Task: estimate the TASK result for NiWO4 (space group P2/c) (remark: not the ground state).
Answer: magnetic moment per formula unit 2.00 μB

Q: What does GGA-PBEsol give for Cu3CdZn2O6 (space group P3m1, no. 156) (remark: doubtful; another spin order may be lower)?
A: The total magnetic moment is 0.64 μB per formula unit.

Task: estimate the PBE+U result for Li2V3WO8 (space group C2/c, no. 15) (remark: another spin order may be lower).
Answer: total magnetic moment 0.99 μB/formula unit

Q: What does r²SCAN give for Mg3Pb (space group Pm-3m)?
A: The magnetic moment is 0.00 μB/formula unit.